DFT results

Na2ZnSn3 [Cm] | DFT-r2SCAN | unit cell volume: 313.1 Å³ | number of atoms in the cell: 12
zirconium(IV) selenide [R3m] | rVV10 | unit cell volume (hexagonal axes, 9 atoms): 233.5 Å³
RuRh2Co2 [I4/mmm] | PET-OMat-S (machine-learned potential) | unit cell volume (Z = 2): 128.4 Å³
CsCu2O(OH) [Cm] | r2SCAN+rVV10 | unit cell volume: 218.4 Å³ | number of atoms in the cell: 12 | volume per atom: 18.20 Å³
Nb2WC2 [R3m] | OFR2 | unit cell volume (hexagonal axes): 185.1 Å³ | number of formula units Z: 3
Bi2In2Te5 [P-3m1] | r2SCAN+rVV10 | unit cell volume: 294.2 Å³ | number of formula units Z: 1 | volume per atom: 32.69 Å³
C4H12P10S8 [P-1] | r2SCAN+D3(BJ) | unit cell volume: 557.1 Å³ | number of atoms in the cell: 34
Tl8Mo3O20(SeO4) [P1] | DFT-r2SCAN | unit cell volume: 475.9 Å³ | number of formula units Z: 1 | volume per atom: 13.22 Å³
iron(III) oxychloride [Pmmn] | r2SCAN+U | unit cell volume: 103.0 Å³ | number of atoms in the cell: 6
MgCd3Zn2O6 [P3m1] | DFT-PBEsol | unit cell volume: 135.1 Å³ | number of atoms in the cell: 12
Li4CoTeO6 [C2] | r2SCAN+U | unit cell volume: 223.4 Å³ | number of formula units Z: 2
V2O3(OH)3 [P-1] | r2SCAN+U | unit cell volume (Z = 8): 877.4 Å³